Simulation summary

Q: What does PET-MAD-S 1.6 (machine-learned potential) give for MoCu8 (I4/mmm) (remark: without LO-TO splitting)?
A: The highest Γ-point phonon frequency is 267 cm^-1.

Q: What does DFT (r2SCAN) give for Hf3Sb (I-4)?
A: The worst-axis ρ_0λ is 63.6 ×10⁻¹⁶ Ω m².

Task: estimate the evGW@r2SCAN result for ZnInGaSe3Te (P1) (P1 order with 50% unlike pairs).
Answer: calculated band gap E_g 2.03 eV

Q: What does DFT (r2SCAN) give for TiGe2O6 (C2/c) (at 600 K)?
A: The volumetric heat capacity at constant volume is 2.89 MJ/(m³ K).

Q: What does rSCAN give for the (100) surface of AlB2As3 (I-4m2) (7.1 Å film)?
A: The work function Φ is 4.83 eV.

Q: What does r2SCAN+U give for Ba2TiO3F (P4/nmm)?
A: The formation energy relative to the convex hull is 38 meV per atom and the mass density is 5.71 g/cm^3.

Task: estimate the DFT-PBEsol result for PtNi5 (P-6m2) (remark: without LO-TO splitting).
Answer: highest Γ-point phonon frequency 295 cm^-1

Q: What does r2SCAN+rVV10 with HSE06 band edges give for a Tb atom occupying a Hg lattice site (Tb_Hg) in HgCd2SeS2 (Cmc2_1) (remark: 4f levels left out)?
A: The (+/0) donor level above the valence band is 1.38 eV and the (+/0) donor level below the conduction band is 0.01 eV.